First-principles data

V₂MgCu₂O₈ (#14) | DFT-HSE06 | calculated band-gap energy 3.39 eV
Ga3AlSe4 (P63mc), neutral Ga vacancy (site 2 of 3), 48-atom cell, from the pure elements | PET-OMAD-S+D3(BJ) (machine-learned potential) | energy of formation 2.39 eV
Rb2LaInTe4 (P2/m) | MS1 | hole eff. mass (directional harmonic avg.) 0.430 m_0
Fe₈Mn₃CuO₁₆ (#160) | r2SCAN+U | average volume of copper atoms by Bader partitioning 11.5 Å^3 | average volume of manganese atoms by Bader partitioning 11.5 Å^3 | average volume of iron atoms by Bader partitioning 7.6 Å^3 | average volume of oxygen atoms by Bader partitioning 12.6 Å^3
Sr2ZnO3 (Pnma), Sr vacancy, site 4c at 0.22 0.25 0.95, in the growth that favours it most | r2SCAN with HSE06 band edges | midgap formation energy 1.29 eV
MoW₁₄Nb (#65) | DFT-r2SCAN | n(Nb 4d) per atom summed over filled states 4.3 | centroid of the occupied Nb 4d PDOS (E_F = 0) -2.81 eV | n(W 5d) per atom summed over filled states 4.9 | centroid of the occupied W 5d PDOS (E_F = 0) -3.11 eV | n(Mo 4d) per atom summed over filled states 5.2 | centroid of the occupied Mo 4d PDOS (E_F = 0) -3.00 eV
Sc₁.₅Zr₁.₅Fe₂Si₃ (#63), randomly mixed alloy | DFT-r2SCAN | enthalpy of mixing 8.7 meV/atom | ΔH_mix/[x(1 − x)] 0.093 eV per shared site | volumetric mass density 5.19 g/cm³ | excess volume relative to Vegard's law 0.0 %
S (#67) | HSE06+D3 | CBM effective mass 0.32 m_0
VTiInCl₆ (#15) | r2SCAN+U+rVV10 | net magnetization 0.00 μB/atom
FeTi₃B₇ (#63) | DFT-r2SCAN | iron electric field gradient (V_zz) -1.75 ×10²¹ V/m² | asymmetry parameter η of the Fe EFG tensor 0.71
Sr₃BO₃As (#194), at 600 K | DFT-r2SCAN | third-order anharmonic force in classically sampled thermal configurations as a percent of the harmonic force 20 | percentage share of four-phonon interactions in the scattering of heat-conducting phonons 14 | coherence contribution to lattice thermal conductivity in percent 15
NbAg₃Se₂S₂ (#35), point defect Cr_Nb | DFT-HSE06 | charge-state transition level (0/-) referenced to the VBM 0.38 eV | charge-state transition level (0/-) under the CBM 1.91 eV
Tl₂O (#166) | r2SCAN + SOC (remark: The undoped crystal's own electrons and holes change the coefficient by 10 μV/K or more up to 10¹⁸ per cm³ at 600 K and up to 10¹⁹ at 900 K, and the second set's often at heavier doping and lower temperature too. Those values, of which some even have their sign reversed, hang on the gap, and on giving electrons and holes the same relaxation time. r2SCAN usually makes a gap too narrow. HSE06 gives these bands a gap of 0.89 eV) | Seebeck coefficient at zero doping and T = 600 K -228 μV K⁻¹ | Seebeck coefficient at zero doping and T = 900 K -168 μV K⁻¹
Ca3FeN3 (Cmcm) | DFT-r2SCAN (remark: Some of its fitted couplings may be false, so none of these values can be relied on) | antiferromagnetic ordering temperature 40 K | T_MF 79 K | θ_CW 7.9 K | total magnon bandwidth W_mag 36 meV | maximum magnon propagation speed 4.4 km/s | velocity of the slowest spin waves 2.1 km/s
WTeSe (P-3m1), at 300 K | r2SCAN+rVV10 | κ_lat 25 W m-1 K-1 | isotopically pure lattice thermal conductivity 27 W m-1 K-1 | κ_L at 100 nm grain size 11 W m-1 K-1 | lattice heat diffusivity 15 mm²/s | volumetric heat capacity at constant volume 1.69 MJ/(m³ K) | heat-capacity-weighted relative anharmonic linewidth (% of phonon frequency) 0.27
AgTaO3/AgNbO3 on AgNbO3(001) | a dielectric-dependent hybrid + SOC (remark: this method failed a lab check: barrier for electrons) | CBO (AgNbO₃ relative to AgTaO₃) -0.823 eV
Ir₃Ru₂Y₂B₄ (#69) | DFT-r2SCAN | elastic constant C11 393 GPa | elastic constant C12 143 GPa | elastic constant C13 116 GPa | elastic constant C22 331 GPa | elastic constant C23 172 GPa | elastic constant C33 397 GPa
Hf4C2SeS (P-6m2) | DFT-r2SCAN (remark: metallic, and in good metals electrons carry most of the heat) | ratio of bulk modulus to shear modulus 1.40 | longitudinal wave speed c_L 5.46 km/s | transverse sound velocity 3.30 km/s | mean sound velocity v_m 3.65 km/s | Debye temperature (Θ_D) 437 K | κ_L,min 1.1 W m-1 K-1
Zn₂CoSc₃ (#123), (110) facet, 4.5 Å film | BEEF-vdW | electronic density of states near the Fermi level (within about 0.2 eV) 1.077 states/eV per atom | highest spin moment of any atom 0.040 μB
Sb₂Te₂S (#166) | HSE06 + SOC | Seebeck tensor component S_aa at room temperature without doping -105 μV K⁻¹ | Seebeck tensor component S_aa at 600 K without doping -84 μV K⁻¹ | Seebeck tensor component S_aa at 900 K without doping -61 μV K⁻¹ | intrinsic Seebeck coefficient along the c axis at room temperature 116 μV K⁻¹ | intrinsic Seebeck coefficient along the c axis at 600 K 140 μV K⁻¹ | intrinsic Seebeck coefficient along the c axis at 900 K 183 μV K⁻¹
WHfN₂ (#187) | DFT-r2SCAN | volumetric mass density 14.79 g/cm³ | cohesion energy 6.99 eV per atom | DOS(E_F) 0.115 per eV per atom
CuCaBa (#107) | DFT-PBEsol | orientation-averaged ρλ product 16.42 10⁻¹⁶ Ω m² | in-plane ρλ product 15.51 10⁻¹⁶ Ω m² | ρ × λ parallel to the c axis 18.58 10⁻¹⁶ Ω m² | ν_H 0.258 | polycrystalline longitudinal sound velocity 3.009 km/s | polycrystalline transverse sound velocity 1.718 km/s
GaIn₂BiS₆ (#11) | r2SCAN+rVV10 | shear modulus μ 24.5 GPa | Young's modulus 61.7 GPa | lateral contraction ratio ν 0.26 | volumetric mass density 4.99 g/cm³ | hydrostatic bulk modulus 41.3 GPa | universal anisotropy index A^U 0.53
Mn₄ZrSc (#216) | DFT-r2SCAN | bulk elastic modulus 74 GPa
Pd₉Zr₂Y (#123) | DFT-r2SCAN | average volume of yttrium atoms by Bader partitioning 13.1 Å^3 | average volume of zirconium atoms by Bader partitioning 12.5 Å^3 | average volume of palladium atoms by Bader partitioning 17.5 Å^3
Sn(110) on top of MoSi₂(101), fit 2 | r2SCAN+rVV10 | separation work 1.97 J m-2 | shortest nearest-neighbour distance across the interface 2.66 Å | contact potential difference (CPD) -0.558 eV
Ba3Ta4O12 (Im-3m), (310) surface, ending in O (out of 4 O) over BaTa2O2 and, on the other side, ending in 3 O (out of 4 O) over Ba2Ta2O2 | DFT-r2SCAN | avg. surface energy γ_s 1.29 J m-2 | mean tensile surface stress τ (in-plane average) 1.5 N/m
Ru₇Mo (#187) | DFT-r2SCAN | volume per atom 13.7 Å3/atom
Cs2NpO2S2 (C2/m) | r2SCAN+rVV10 | Np-site μ_spin magnitude (incl. SOC) 0.84 μB
Pb2NbO4 (I4/mmm) | MACE-MPA-0 (machine-learned potential) | frequency of the lowest Γ-point optical mode (negative values denote imaginary frequencies) -111.0 cm⁻¹
C₄H₇LiO₂ (#14) | r2SCAN+rVV10 shifted to the HSE06 gap | principal refractive index at 589 nm (36° from a) 1.49 | n at 589 nm along the indicatrix axis 33° from the crystallographic c axis 1.55 | refractive index n_b at 589 nm 1.57
Ti₄C₂N (#65), (201) facet | DFT-r2SCAN | work function φ 3.83 eV